r²SCAN gives Hf₄N₃S [P6₃/mmc] an optical reflectivity R at 450 nm of 73 %, an optical reflectivity R at 550 nm of 73 %, an optical reflectivity R at 633 nm of 71 % and an optical reflectivity R at 650 nm of 71 %.
r²SCAN gives intermetallic Ti₃MnRh₂Ga₃ [P-62m] an optical reflectivity R at 450 nm of 52 %, an optical reflectivity R at 550 nm of 57 %, an optical reflectivity R at 633 nm of 54 % and an optical reflectivity R at 650 nm of 53 %.
r²SCAN predicts that intermetallic AgZn₂In [Cm] has an optical reflectivity R at 450 nm of 79 %, an optical reflectivity R at 550 nm of 78 %, an optical reflectivity R at 633 nm of 78 % and an optical reflectivity R at 650 nm of 78 %.
r²SCAN gives intermetallic ScPd₆Cu₅ [Cmmm] an optical reflectivity R at 450 nm of 56 %, an optical reflectivity R at 550 nm of 59 %, an optical reflectivity R at 633 nm of 60 % and an optical reflectivity R at 650 nm of 61 %.
r²SCAN predicts that Hf2Zr3Al [Pmc21] has an optical reflectivity R at 450 nm of 58 %, an optical reflectivity R at 550 nm of 58 %, an optical reflectivity R at 633 nm of 59 % and an optical reflectivity R at 650 nm of 59 %.